Calculated properties

r2SCAN with HSE06 band edges gives a Mg-on-Sr antisite defect in monoclinic Sr2MgTeO6 [C2/m, no. 12] a no-phonon line energy for electron trapping by the defect in charge state +1 of 3.82 eV, an E_rel (e⁻ capture at q = +1) of 1.09 eV, a mean phonon energy ħω for electron capture at q = +1 of 58 meV, a lower-bound Huang-Rhys factor for capture of an electron by the defect with charge +1 of 18.7, a classical energy barrier to non-radiative electron capture by the defect in charge state +1 of 1.73 eV and a photoluminescence peak energy for radiative recombination of a conduction-band electron with the defect in charge state +1 of 2.74 eV.
r2SCAN with HSE06 band edges predicts that vanadium replacing Ta in monoclinic Ta2O3(TeO3)2 [P2_1/c, no. 14] (site multiplicity 4, Wyckoff letter e, coordinates 0.37 0.0 0.6) has a zero-phonon transition energy for hole capture by the q = -1 defect of 2.81 eV, a Franck-Condon shift dFC for capture of a hole by a center of charge -1 of 0.81 eV, a mean phonon energy of the q → q + 1 hole-capture transition with q = -1 of 89 meV, a lower bound on the HR factor for hole capture at charge -1 of 9.1, a classical hole capture barrier from the configuration coordinate diagram (initial charge -1) of 1.23 eV and an emission peak energy for radiative hole capture in charge state -1 of 2.00 eV.
r2SCAN with HSE06 band edges gives F replacing O in m-lanthanum orthoniobate (on the 8f position with (x, y, z) = (0.15, 0.29, 0.66)) a zero-phonon transition energy for hole capture by the q = 0 defect of 4.18 eV, a Franck-Condon shift dFC for capture of a hole by a center of charge 0 of 0.96 eV, a mean phonon energy of the q → q + 1 hole-capture transition with q = 0 of 72 meV, a lower bound on the HR factor for hole capture at charge 0 of 13.3 and an emission peak energy for radiative hole capture in charge state 0 of 3.22 eV.
r2SCAN with HSE06 band edges predicts that a Sr vacancy in aragonite-type strontium carbonate (remark: further charges may be stable) has a no-phonon line energy for electron trapping by the defect in charge state -1 of 4.08 eV, an E_rel (e⁻ capture at q = -1) of 1.36 eV, a mean phonon energy ħω for electron capture at q = -1 of 77 meV, a lower-bound Huang-Rhys factor for capture of an electron by the defect with charge -1 of 17.7, a classical energy barrier to non-radiative electron capture by the defect in charge state -1 of 1.36 eV and a photoluminescence peak energy for radiative recombination of a conduction-band electron with the defect in charge state -1 of 2.72 eV.